r²SCAN with HSE06 band edges gives a rhodium interstitial (Rh_i) in ScRhF6 (R-3) a zero-phonon line for hole capture in charge state 0 of 2.65 eV, a relaxation energy for hole capture in charge state 0 of 1.30 eV, a mean energy of the phonons coupled to hole capture by a centre of charge 0 of 38 meV, a classical barrier ΔEb for non-radiative hole capture in the 0 charge state of 0.35 eV, an emission maximum assuming radiative hole capture by a center of charge 0 of 1.34 eV and an emission FWHM at room temperature for hole capture in charge state 0 of 0.66 eV.

r²SCAN+rVV10 gives C2H2N6 (P2_1/c) a mean Bader effective charge QB of C of 1.01 e, a mean Bader effective charge QB of H of 0.56 e and a mean Bader effective charge QB of N of -0.52 e.